{"compound": "wurtzite gallium monophosphide", "space_group": "#186", "method": "AM05", "cell volume V [Å³]": 80.55, "number of atoms in the cell": 4, "volume per atom [Å³]": 20.14}
{"compound": "CdZn2S2Se", "space_group": "P3m1", "method": "PBEsol", "cell volume V (Z = 1) [Å³]": 132.2}
{"compound": "6H-carborundum", "method": "PBE", "cell volume V [Å³]": 125.8, "number of formula units Z": 6}
{"compound": "trigonal K2H", "space_group": "#164", "method": "r2SCAN+rVV10", "cell volume V (Z = 1) [Å³]": 109.4}
{"compound": "LaNi2Ga", "space_group": "P63/mmc", "method": "HSE06", "cell volume V [Å³]": 145.3, "number of atoms in the cell": 8}
{"compound": "HfW5N6", "space_group": "P-31m", "method": "PET-OMat-S (machine-learned potential)", "cell volume V [Å³]": 125.6, "number of atoms in the cell": 12, "volume per atom [Å³]": 10.47}
{"compound": "triclinic Gd3S5", "space_group": "#1", "method": "PBE", "cell volume V [Å³]": 358.1, "number of atoms in the cell": 16}
{"compound": "orthorhombic chromium(III) oxide chloride (CrOCl)", "space_group": "#59", "method": "r2SCAN+rVV10", "cell volume V [Å³]": 94.38, "number of formula units Z": 2}
{"compound": "PbCl2-type tin dichloride", "method": "vdW-DF2", "cell volume V (Z = 4) [Å³]": 351.6, "volume per atom [Å³]": 29.30}
{"compound": "Hf5NbZn4", "space_group": "P4/mmm", "method": "r2SCAN", "cell volume V (Z = 1) [Å³]": 182.4}
{"compound": "monoclinic ordered GeTe0.5Se0.5", "space_group": "#10", "method": "r2SCAN", "cell volume V (8 atoms) [Å³]": 220.6}
{"compound": "triclinic BaCo(SO4)2", "space_group": "#2", "method": "r2SCAN+U", "cell volume V (12 atoms) [Å³]": 167.4, "volume per atom [Å³]": 13.95}